First-principles data

## Au2 Ca3 Ga1 (space group P4/mmm)
r²SCAN results
C_abs/V of a small sphere in water (400–700 nm): 38 μm²/μm³
C_abs/V of a small sphere in water (700–1350 nm): 3.8 μm²/μm³

## Ge4 Mg1 O9 (space group C2)
r²SCAN results
mean atomic volume: 11.5 Å^3/atom

## Hf1 Mo2 N5 Ti2 (space group R3m)
r²SCAN results
formation energy: -1.22 eV atom⁻¹

## Ni2 O6 Po1 Rb2 (space group C2/m)
r2SCAN+U results
energy above hull (E_hull): 5 meV atom⁻¹
D_calc: 5.92 g/cc
energy of formation including the spin-orbit interaction: -1.229 eV atom⁻¹

## Mn2 P2 Sr1 (space group I4/mmm), at a temperature of 600 K
r²SCAN results
median free path ℓ of the phonons that carry heat: 7.5 nm
thermal-conductivity-weighted median phonon group velocity: 2.5 km s⁻¹
τ_median of heat-conducting phonons: 3.1 ps

## DySBr (space group Pmmn), at 600 K
r2SCAN+rVV10 results
median free path ℓ of the phonons that carry heat: 6.2 nm
thermal-conductivity-weighted median phonon group velocity: 1.8 km s⁻¹
τ_median of heat-conducting phonons: 3.9 ps

## Cu4 O1 S3 (space group I-42m), at 2.5 GPa
r²SCAN results
lowest zone-centre optic mode frequency (negative when imaginary): 96.07 cm-1

## orthorhombic CaCl2(010)/half-Heusler ZrCoBi(100) interface
r2SCAN+rVV10 results
work per unit area to separate the interface into two free surfaces: 0.65 J m⁻²
shortest nearest-neighbor distance across the interface: 2.28 Å
potential step due to the interface dipole: 0.70 eV